| formula | symmetry | system | method | remark | result |
|---|---|---|---|---|---|
| Ni-Rh-Zn compound Ni6RhZn | Fmmm, No. 69 | - | r2SCAN | - | states at the Fermi level per eV per atom of its element (Ni 3d) 0.87; states at the Fermi level per eV per atom of its element (Rh 4d) 0.70; states at the Fermi level per eV per atom of its element (Zn 3d) 0.017 |
| ordered Hf0.5Zr0.5O2 | Pc, No. 7 | La on the Hf site complexed with Mg on the Hf site, ordered alloy | r2SCAN | the host may rearrange around La_Hf–Mg_Hf(+2); the host may rearrange around La_Hf–Mg_Hf(+1) | transition level above valence band (+2/+1) -0.24 eV |
| sodium lanthanum plutonium telluride Na3La2PuTe6 | C2/m, No. 12 | - | r2SCAN+rVV10 | - | field gradient Vzz (La) 1.73 ×10²¹ V/m²; field gradient's asymmetry (La) 0.02; quadrupole coupling size (La) 8.60 MHz; highest NQR line (La) 1.84 MHz |
| tetragonal GeO2(100) covered by Ag2BaS2(0001) | - | - | r2SCAN+rVV10 with HSE06 band edges | - | valence offset (film less substrate) 3.30 eV; conduction offset (film less substrate) 1.54 eV |